Q: What does r2SCAN give for Ga₂CoMn₅ [P4̄m2]?
A: The unit cell volume (8 atoms) is 109.0 Å³ and the volume per atom is 13.63 Å³.

Task: estimate the r²SCAN+U result for FeCuBaO₃ [Ima2].
Answer: unit cell volume (Z = 8) 843.4 Å³

Task: estimate the SevenNet-l3i5 (machine-learned potential) result for simple hexagonal Sn.
Answer: unit cell volume 28.68 Å³ and number of atoms in the cell 1

Q: What does r2SCAN give for Y2Mg3 [I4/mmm]?
A: The unit cell volume (10 atoms) is 267.6 Å³.

Task: estimate the MACE-MPA-0+D3(BJ) (machine-learned potential) result for CsAu2P [Cmcm].
Answer: unit cell volume (16 atoms) 503.8 Å³

Task: estimate the MS0 result for PtPd₅Ta₄ [Cmmm].
Answer: unit cell volume 310.2 Å³ and number of formula units Z 2

Task: estimate the HSEsol result for NbCuO₃ [R3c].
Answer: unit cell volume (hexagonal axes, Z = 6) 324.0 Å³

Task: estimate the PBEsol result for BeTlCl3 [C2/m].
Answer: unit cell volume (20 atoms) 489.2 Å³ and volume per atom 24.46 Å³

Task: estimate the PBEsol result for CdZn2S2Se [R3m].
Answer: unit cell volume (hexagonal axes, 18 atoms) 394.3 Å³ and volume per atom 21.91 Å³

Task: estimate the HSE06 result for thortveitite-type In₂Si₂O₇.
Answer: unit cell volume (Z = 2) 263.6 Å³ and volume per atom 11.98 Å³

Task: estimate the LDA result for AlInPSb [P2₁/m].
Answer: unit cell volume 173.8 Å³ and number of atoms in the cell 8

Task: estimate the rev-vdW-DF2 result for Bi₄Sb₂Se₃ [P3̄m1].
Answer: unit cell volume 272.1 Å³ and number of atoms in the cell 9